Compound	Symmetry	Functional	Result
FeWO4	Cmmm	r²SCAN+U	density of states effective mass for electrons 3.7 mₑ; conduction band effective density of states Nc at 300 K 1.8e+20 cm^-3; ΔE to next CB (same spin) 0.02 eV; hole effective mass 1.0 mₑ; valence-band density-of-states effective mass 3.3 mₑ; effective density of states in the valence band at 300 K 1.5e+20 cm^-3
TiSn2O4	P42/mbc	DFT (r2SCAN)	density of states effective mass for electrons 1.9 mₑ; conduction band effective density of states Nc at 300 K 6.5e+19 cm^-3; CB1–CB2 separation 0.04 eV; hole effective mass 1.2 mₑ; valence-band density-of-states effective mass 2.8 mₑ; effective density of states in the valence band at 300 K 1.2e+20 cm^-3
Ba2TmNbO6	Fm-3m	DFT (r2SCAN)	density of states effective mass for electrons 4.9 mₑ; conduction band effective density of states Nc at 300 K 2.7e+20 cm^-3; CB1–CB2 separation 0.00 eV; hole effective mass 2.2 mₑ; valence-band density-of-states effective mass 7.1 mₑ; effective density of states in the valence band at 300 K 4.8e+20 cm^-3
RbSbS3	P21	r²SCAN+rVV10	density of states effective mass for electrons 0.85 mₑ; conduction band effective density of states Nc at 300 K 2e+19 cm^-3; CB1–CB2 separation 0.61 eV; hole effective mass 1.7 mₑ; valence-band density-of-states effective mass 3.1 mₑ; effective density of states in the valence band at 300 K 1.3e+20 cm^-3
KCu2NbS4	Ama2	DFT (r2SCAN)	density of states effective mass for electrons 4.9 mₑ; conduction band effective density of states Nc at 300 K 2.7e+20 cm^-3; CB1–CB2 separation 0.00 eV; hole effective mass 1.7 mₑ; valence-band density-of-states effective mass 2.6 mₑ; effective density of states in the valence band at 300 K 1e+20 cm^-3
Sm3Si2O8Cl	Pnma	DFT (r2SCAN)	density of states effective mass for electrons 1.3 mₑ; conduction band effective density of states Nc at 300 K 3.6e+19 cm^-3; CB1–CB2 separation 0.00 eV; hole effective mass 3.0 mₑ; valence-band density-of-states effective mass 5.8 mₑ; effective density of states in the valence band at 300 K 3.5e+20 cm^-3
Ra2MnB6O12	R-3	r²SCAN+U	density of states effective mass for electrons 0.30 mₑ; conduction band effective density of states Nc at 300 K 4.1e+18 cm^-3; ΔE to next CB (same spin) 1.20 eV; exchange splitting between the conduction band minima of the two spin channels 0.10 eV; hole effective mass 6.0 mₑ; valence-band density-of-states effective mass 6.3 mₑ
RbSrCoH6	F-43m	DFT (r2SCAN)	density of states effective mass for electrons 2.1 mₑ; conduction band effective density of states Nc at 300 K 7.7e+19 cm^-3; CB1–CB2 separation 1.98 eV; valence-band separation Ev1 − Ev2 0.00 eV
Bi2O3	P63mc	DFT (r2SCAN)	density of states effective mass for electrons 0.44 mₑ; conduction band effective density of states Nc at 300 K 7.3e+18 cm^-3; CB1–CB2 separation 0.09 eV; hole effective mass 2.2 mₑ; valence-band density-of-states effective mass 5.0 mₑ; effective density of states in the valence band at 300 K 2.8e+20 cm^-3
Li2ZrTeO6	R3	DFT (r2SCAN)	density of states effective mass for electrons 1.7 mₑ; conduction band effective density of states Nc at 300 K 5.5e+19 cm^-3; CB1–CB2 separation 2.09 eV; hole effective mass 3.6 mₑ; valence-band density-of-states effective mass 12 mₑ; effective density of states in the valence band at 300 K 1.1e+21 cm^-3
C30H28B2N2O4	P-1	r²SCAN+rVV10	density of states effective mass for electrons 7.7 mₑ; conduction band effective density of states Nc at 300 K 5.4e+20 cm^-3; CB1–CB2 separation 0.22 eV; hole effective mass 10 mₑ; valence-band density-of-states effective mass 9.3 mₑ; effective density of states in the valence band at 300 K 7.1e+20 cm^-3
Ba2MnRuO6	C2/m	r²SCAN+U	density of states effective mass for electrons 1.7 mₑ; conduction band effective density of states Nc at 300 K 5.4e+19 cm^-3; ΔE to next CB (same spin) 0.03 eV; exchange splitting between the conduction band minima of the two spin channels 1.57 eV; hole effective mass 1.1 mₑ; valence-band density-of-states effective mass 2.0 mₑ
Ba2HfTe4	P21/m	r²SCAN+rVV10	density of states effective mass for electrons 0.76 mₑ; conduction band effective density of states Nc at 300 K 1.7e+19 cm^-3; CB1–CB2 separation 0.39 eV; hole effective mass 0.80 mₑ; valence-band density-of-states effective mass 2.0 mₑ; effective density of states in the valence band at 300 K 7e+19 cm^-3
Cr2VS4	Cm	DFT (r2SCAN)	density of states effective mass for electrons 2.4 mₑ; conduction band effective density of states Nc at 300 K 9.5e+19 cm^-3; ΔE to next CB (same spin) 0.17 eV; hole effective mass 2.5 mₑ; valence-band density-of-states effective mass 3.5 mₑ; effective density of states in the valence band at 300 K 1.7e+20 cm^-3
CeO(SeO4)	C2/c	DFT (r2SCAN)	density of states effective mass for electrons 24 mₑ; conduction band effective density of states Nc at 300 K 2.9e+21 cm^-3; CB1–CB2 separation 0.00 eV; hole effective mass 1.7 mₑ; valence-band density-of-states effective mass 10 mₑ; effective density of states in the valence band at 300 K 8.4e+20 cm^-3
CsK2TcBr8	P2/m	r²SCAN+rVV10	density of states effective mass for electrons 2.2 mₑ; conduction band effective density of states Nc at 300 K 8e+19 cm^-3; ΔE to next CB (same spin) 0.61 eV; hole effective mass 0.064 mₑ; valence-band density-of-states effective mass 2.2 mₑ; effective density of states in the valence band at 300 K 8.4e+19 cm^-3